DFT results

BaSb3 in C2/m, No. 12, neutral missing barium atom (v_Ba), Ba-rich growth conditions by r²SCAN+rVV10 → E_f 4.0 eV
InBF4 (indium(I) tetrafluoroborate) in Pnma, No. 62, neutral missing fluorine atom (v_F), Wyckoff position 4c at (0.19, 0.25, 0.56), F-rich limit by r²SCAN → E_f 6.1 eV
VPt2S4Te2 in P-1, No. 2, neutral antisite tellurium on the vanadium sublattice (Te_V), 36-atom supercell, elemental reference states by vdW-DF (remark: doubtful: it includes the strain energy of another functional's geometry) → E_f 3.3 eV
Nb2WAlC2 in P63mc, No. 186, neutral missing carbon atom (v_C) (next to 6 Nb), 48-atom supercell, elemental reference states by r²SCAN (remark: doubtful) → E_f 1.5 eV
Ta3W5C3N5 in Pm, No. 6, neutral missing carbon atom (v_C) (next to 3 Ta and 2 W), 32-atom supercell, elemental reference states by r²SCAN → E_f 0.9 eV
CuAl5 in P-6m2, No. 187, neutral missing aluminum atom (v_Al) (site 2 of 3), Cu-rich environment, 24 atoms per supercell by GGA-PBEsol → E_f 0.5 eV
Ca5As4P4 in C2/m, No. 12, neutral missing arsenic atom (v_As), 26-atom supercell, elemental reference states by HSE06 (remark: doubtful: it includes the strain energy of another functional's geometry) → E_f 2.2 eV
Ca2Au4Zn3Sn in P-4m2, No. 115, neutral antisite calcium on the zinc sublattice (Ca_Zn) (5-fold site), 30-atom supercell, elemental reference states by BEEF-vdW (remark: doubtful: it includes the strain energy of another functional's geometry) → E_f 1.1 eV
BaSrTi2O6 in P4/mmm, neutral Sr vacancy, Sr-rich by r²SCAN → E_f 9.6 eV
Ga3PAs2 in C2221, No. 20, neutral antisite phosphorus on the arsenic sublattice (P_As) (site 2 of 2), 24-atom supercell, elemental reference states by mBEEF (remark: doubtful: it includes the strain energy of another functional's geometry) → E_f 0.0 eV
Rb3MgH5 in I4/mcm, neutral H vacancy, site 4c at 0 0 0, H-rich by r²SCAN → E_f 1.1 eV
USn3 in P4/mmm, No. 123, neutral missing tin atom (v_Sn) (site 1 of 2), U-rich environment, 32 atoms per supercell by r²SCAN (remark: doubtful: it includes the strain energy of another functional's geometry) → E_f 0.3 eV
tetragonal tin monophosphide, neutral missing phosphorus atom (v_P), P-rich growth conditions by r²SCAN → E_f 0.9 eV
IrNiGe2Si2 in R-3m, No. 166, neutral missing nickel atom (v_Ni), 24-atom supercell, elemental reference states by r²SCAN → E_f 1.9 eV
Ir3PtNi4Si8 in Pm, No. 6, neutral missing silicon atom (v_Si) (site 6 of 8), 32-atom supercell, elemental reference states by HSE06 (remark: doubtful: it includes the strain energy of another functional's geometry) → E_f 2.5 eV
langasite-type catangasite, neutral missing gallium atom (v_Ga), Ga-rich growth conditions by r²SCAN → E_f 9.7 eV